BEEF-vdW predicts that ordered Hf0.75Zr0.25C (I4/mmm, No. 139) has a cell volume of 202.9 Å³ and a number of atoms in the cell of 16.
PET-OMat-S (machine-learned potential) gives CaMgIn (Pnma) a unit-cell volume (Z = 4) of 336.6 Å³.